Within SevenNet-0 (machine-learned potential), Rh2CdGe3 in Fmm2, orthorhombic is found to have a volume of the unit cell of 407.9 Å³ and a number of formula units Z of 4. Ta2NbC3 in P-3m1 was studied in PET-OMat-S (machine-learned potential), where its unit-cell volume equals 67.80 Å³ and its number of atoms in the cell equals 6. Within DFT-PBEsol, NbAg in Pmma, orthorhombic is found to have a cell volume V of 67.35 Å³ and a number of atoms in the cell of 4. LaZn3Al in I4mm, tetragonal was studied in DFT-r2SCAN, where its cell volume V equals 197.2 Å³ and its number of formula units Z equals 2. Within DFT-PBEsol, In in Pm-3n is found to have a unit cell volume of 209.7 Å³, a number of atoms in the cell of 8 and a volume per atom of 26.21 Å³. MgY2SnO6 in R-3, rhombohedral was studied in DFT-r2SCAN, where its unit cell volume (hexagonal axes, 30 atoms) equals 373.5 Å³ and its volume per atom equals 12.45 Å³. Within DFT-PBE, Al3P2As in I-4m2 is found to have a volume of the conventional unit cell of 261.3 Å³ and a number of formula units Z of 2. SrRu2BGe2 in P4/mmm was studied in AM05, where its volume of the unit cell (6 atoms) equals 97.26 Å³. Within DFT-r2SCAN, CdSn3S3Se in R3m is found to have a volume of the unit cell (hexagonal axes) of 580.1 Å³ and a number of atoms in the cell of 24. Within MACE-MPA-0 (machine-learned potential), Sr2CdO3 in I4/mmm, tetragonal is found to have a unit cell volume (Z = 2) of 195.4 Å³ and a volume per atom of 16.28 Å³. Within MACE-MPA-0 (machine-learned potential), ZrB12 in Fm-3m, cubic is found to have a unit-cell volume (Z = 4) of 407.3 Å³. Cs2PtH2 in I4/mmm, tetragonal was studied in r2SCAN+rVV10, where its cell volume V (Z = 2) equals 251.2 Å³. Within PBE0, Sr3Mg8V(PO4)8 in P-3, trigonal is found to have a cell volume (52 atoms) of 697.3 Å³ and a volume per atom of 13.41 Å³. Within DFT (LDA), Ge3Si3N8 in Pm, monoclinic is found to have a unit cell volume of 154.6 Å³, a number of formula units Z of 1 and a volume per atom of 11.04 Å³. Within r2SCAN+rVV10, Sr12O11 in P4/mmm, tetragonal is found to have a cell volume of 414.0 Å³, a number of formula units Z of 1 and a volume per atom of 18.00 Å³. Within PET-OMat-S (machine-learned potential), Hf6InGaN in P3m1, trigonal is found to have a cell volume V of 170.5 Å³ and a number of atoms in the cell of 9. Within DFT-PBE, Sc2PdTe in Fm-3m, cubic is found to have a cell volume V (Z = 4) of 332.5 Å³. C3Si in P-4m2 was studied in PET-OMAD-S (machine-learned potential), where its volume of the conventional unit cell equals 31.70 Å³, its number of formula units Z equals 1 and its volume per atom equals 7.926 Å³. Within DFT-r2SCAN, ScGa in Cmcm is found to have a volume of the conventional unit cell (Z = 4) of 159.3 Å³. Within DFT (LDA), La2SnN in R-3m, rhombohedral is found to have a unit cell volume (hexagonal axes, Z = 3) of 285.6 Å³. Within DFT-PBE, Cr5Ge3 in I4/mcm, tetragonal is found to have a unit cell volume (32 atoms) of 416.3 Å³. Within DFT-r2SCAN, V4CuZn in P4/mmm is found to have a unit cell volume (Z = 1) of 77.94 Å³. W3Re in Immm, orthorhombic was studied in MACE-MPA-0 (machine-learned potential), where its volume of the unit cell (8 atoms) equals 125.6 Å³ and its volume per atom equals 15.70 Å³. Si4CGe3 in Pm, monoclinic was studied in DFT-PBE, where its cell volume equals 302.7 Å³, its number of atoms in the cell equals 16 and its volume per atom equals 18.92 Å³.